Simulation summary

Ti₄Mo₂N₇ (P-3m1)
functional: r2SCAN
magnetic moment: 0.00 μ_B/atom